Simulation summary

Calculations on BaNb5O13 [Pbcm] with DFT-r2SCAN yield an average Bader charge of Ba of 1.70 e, an average Bader charge of Nb of 2.82 e and an average Bader charge of O of -1.21 e.
With DFT-r2SCAN, we obtain for CuRh₂Y₅ [I4/mcm] an average Bader charge of Y of 1.35 e, an average Bader charge of Rh of -2.32 e and an average Bader charge of Cu of -2.12 e.
With DFT-r2SCAN, we obtain for ZnCu₂Fe [P4mm] an average Bader charge of Fe of 0.19 e, an average Bader charge of Cu of -0.11 e and an average Bader charge of Zn of 0.02 e.
With r²SCAN+rVV10, we obtain for H2BOF3 [P21/c] an average Bader charge of H of 0.69 e, an average Bader charge of B of 2.51 e, an average Bader charge of O of -1.33 e and an average Bader charge of F of -0.85 e.
With DFT-r2SCAN, we obtain for half-Heusler BiRhHf an average Bader charge of Hf of 1.66 e, an average Bader charge of Rh of -1.39 e and an average Bader charge of Bi of -0.27 e.
Calculations on Ga₂Zn₄Sc [Cmmm] with DFT-r2SCAN yield an average Bader charge of Sc of 1.53 e, an average Bader charge of Zn of -0.05 e and an average Bader charge of Ga of -0.67 e.
With DFT-r2SCAN, we obtain for NiCr₃B₆ [Amm2] an average Bader charge of Cr of 1.07 e, an average Bader charge of Ni of 0.18 e and an average Bader charge of B of -0.57 e.
Calculations on SrGeWO₆ [P312] with DFT-r2SCAN yield an average Bader charge of Sr of 1.72 e, an average Bader charge of Ge of 2.55 e, an average Bader charge of W of 3.15 e and an average Bader charge of O of -1.24 e.
Calculations on Cu₆Mg₆Ca [Immm] with DFT-r2SCAN yield an average Bader charge of Ca of 1.28 e, an average Bader charge of Mg of 1.37 e and an average Bader charge of Cu of -1.58 e.
With r²SCAN+U, we obtain for erbium manganite [Pnma] an average Bader charge of Er of 2.20 e, an average Bader charge of Mn of 1.80 e and an average Bader charge of O of -1.33 e.
With DFT-r2SCAN, we obtain for Cu₆GeMoS₈ [P6₃mc] an average Bader charge of Cu of 0.55 e, an average Bader charge of Ge of 1.36 e, an average Bader charge of Mo of 1.36 e and an average Bader charge of S of -0.75 e.
With DFT-r2SCAN, we obtain for Cu₃SrAs₂ [C2/m] an average Bader charge of Sr of 1.41 e, an average Bader charge of Cu of 0.13 e and an average Bader charge of As of -0.90 e.
Calculations on Sn₆Fe₆Er [Cmcm] with DFT-r2SCAN yield an average Bader charge of Er of 1.45 e, an average Bader charge of Fe of 0.01 e and an average Bader charge of Sn of -0.25 e.
With DFT-r2SCAN, we obtain for Bi₂SrO₆ [P3̄1m] an average Bader charge of Sr of 1.71 e, an average Bader charge of Bi of 2.59 e and an average Bader charge of O of -1.15 e.
With DFT-r2SCAN, we obtain for Ca₂RbCs₃F₉ [P3̄m1] an average Bader charge of Cs of 0.92 e, an average Bader charge of Rb of 0.90 e, an average Bader charge of Ca of 1.66 e and an average Bader charge of F of -0.78 e.
Calculations on CrW₄ [I4/m] with DFT-r2SCAN yield an average Bader charge of W of -0.09 e and an average Bader charge of Cr of 0.34 e.
With DFT-r2SCAN, we obtain for Ce3Ir2Cu2Si4 [Immm] an average Bader charge of Ce of 1.51 e, an average Bader charge of Ir of -1.46 e, an average Bader charge of Cu of -0.65 e and an average Bader charge of Si of -0.08 e.
Calculations on Y₃TiO₈H₃ [P2₁/m] with DFT-r2SCAN yield an average Bader charge of Y of 2.27 e, an average Bader charge of Ti of 2.25 e, an average Bader charge of O of -1.35 e and an average Bader charge of H of 0.58 e.
With DFT-r2SCAN, we obtain for AgAsF₇ [Pnma] an average Bader charge of Ag of 1.37 e, an average Bader charge of As of 3.26 e and an average Bader charge of F of -0.66 e.
Calculations on Rh₄ZrSi₂ [Pnma] with DFT-r2SCAN yield an average Bader charge of Zr of 1.80 e, an average Bader charge of Rh of -0.85 e and an average Bader charge of Si of 0.79 e.
Calculations on Ga₃Pd₂Sr [P6/mmm] with DFT-r2SCAN yield an average Bader charge of Sr of 1.36 e, an average Bader charge of Pd of -0.72 e and an average Bader charge of Ga of 0.02 e.
Calculations on copper(II) hexafluorotitanate [P1̄] with r²SCAN+U yield an average Bader charge of Cu of 1.52 e, an average Bader charge of Ti of 2.60 e and an average Bader charge of F of -0.69 e.
With r²SCAN+rVV10, we obtain for β-cadmium indium selenide [I4̄] an average Bader charge of Cd of 0.78 e, an average Bader charge of In of 1.12 e and an average Bader charge of Se of -0.76 e.
Calculations on Pd₅MgSe [P4/mmm] with DFT-r2SCAN yield an average Bader charge of Mg of 1.62 e, an average Bader charge of Pd of -0.30 e and an average Bader charge of Se of -0.13 e.
Calculations on CuGdCaS₃ [Cmcm] with DFT-r2SCAN yield an average Bader charge of Ca of 1.55 e, an average Bader charge of Gd of 1.89 e, an average Bader charge of Cu of 0.38 e and an average Bader charge of S of -1.27 e.
Calculations on Ca₄SiN [Cmcm] with r²SCAN+rVV10 yield an average Bader charge of Ca of 1.27 e, an average Bader charge of Si of -2.60 e and an average Bader charge of N of -2.09 e.
Calculations on AmBa₄O₅ [I4] with DFT-r2SCAN yield an average Bader charge of Ba of 1.43 e, an average Bader charge of Am of 1.60 e and an average Bader charge of O of -1.46 e.
With DFT-r2SCAN, we obtain for Sr2Mg5Zn5 [Pmmm] an average Bader charge of Sr of 1.26 e, an average Bader charge of Mg of 1.08 e and an average Bader charge of Zn of -1.59 e.
With r²SCAN+rVV10, we obtain for CsTlSnS3 [P-1] an average Bader charge of Cs of 0.83 e, an average Bader charge of Tl of 0.60 e, an average Bader charge of Sn of 1.54 e and an average Bader charge of S of -0.99 e.
Calculations on Cu₃Pt₃Mn₂ [Pmmm] with DFT-r2SCAN yield an average Bader charge of Mn of 0.97 e, an average Bader charge of Pt of -0.79 e and an average Bader charge of Cu of 0.14 e.
Calculations on PbSrCs₂F₆ [Fm3̄m] with DFT-r2SCAN yield an average Bader charge of Cs of 0.92 e, an average Bader charge of Sr of 1.69 e, an average Bader charge of Pb of 1.58 e and an average Bader charge of F of -0.85 e.
Calculations on LiGeN [P6₃mc] with r²SCAN+rVV10 yield an average Bader charge of Li of 0.89 e, an average Bader charge of Ge of 0.86 e and an average Bader charge of N of -1.74 e.